crystal & space group & method & remark & ΔH_mix relative to Sc2PdZn (Fm-3m) and Mg2PdZn (Fm-3m) [meV per atom] \\
\hline
orthorhombic Mg2Sc4Pd3Zn3 & Imm2 & r²SCAN+SOC & doubtful: it includes the strain energy of another functional's geometry & -20.14 \\